First-principles data

When AgCu<sub>3</sub>O<sub>2</sub> (Ibam) (temperature: 300) is calculated with r2SCAN+U, the lattice thermal conductivity along c at 300 K by the Boltzmann equation in r2SCAN+U is 1.69 W/(m K).